First-principles data

## GdAgAl$_4$Ge$_2$ in R$\bar{3}$m, no. 166
DFT-PBEsol results
cell volume (hexagonal axes): 472.8 Å³
number of atoms in the cell: 24

## Mn$_4$Fe$_2$Si$_5$Ge in Imm2, no. 44
DFT-PBEsol results
cell volume (24 atoms): 320.2 Å³

## Ba2Co2O5 in Pmn21
r2SCAN+U results
cell volume (18 atoms): 285.3 Å³

## Cs$_3$Ag$_3$As$_2$ in R$\bar{3}$m, no. 166
MACE-MPA-0 (machine-learned potential) results
cell volume (hexagonal axes): 835.0 Å³
number of formula units Z: 3

## MnAgAl$_2$ in P4/mmm, no. 123
DFT-r2SCAN results
cell volume (4 atoms): 59.92 Å³

## AuSiAs in R3m
DFT-PBEsol results
cell volume (hexagonal axes, Z = 3): 199.6 Å³
volume per atom: 22.17 Å³

## SnP4F2 in Pm
optB86b-vdW results
cell volume: 132.7 Å³
number of atoms in the cell: 7

## Ag$_4$Mn$_3$O$_8$ in R32, no. 155
r2SCAN+U results
cell volume (hexagonal axes): 2119 Å³
number of formula units Z: 12

## Ir$_2$Mg$_3$ in P$\bar{3}$m1, no. 164
DFT-PBEsol results
cell volume: 89.49 Å³
number of formula units Z: 1

## Ruddlesden-Popper Sr$_2$TiO$_4$
MS2 results
cell volume (14 atoms): 190.0 Å³
volume per atom: 13.57 Å³

## Pb2STe in P4/nmm
DFT-r2SCAN results
cell volume: 247.8 Å³
number of atoms in the cell: 8

## Cu2TaNbO6 in C2/m
DFT-PBEsol results
cell volume: 553.0 Å³
number of atoms in the cell: 40

## Ti3Ni3InGa2 in Amm2
SG4 results
cell volume: 255.1 Å³
number of formula units Z: 2

## In in Pm$\bar{3}$m, no. 221
SevenNet-l3i5 (machine-learned potential) results
cell volume (1 atom): 29.43 Å³
volume per atom: 29.43 Å³

## Sc$_4$Si in I4/m, no. 87
DFT-r2SCAN results
cell volume: 220.7 Å³
number of formula units Z: 2

## Ti$_2$CuAl$_3$ in R$\bar{3}$m, no. 166
r2SCAN+D3(BJ) results
cell volume (hexagonal axes): 267.0 Å³
number of formula units Z: 3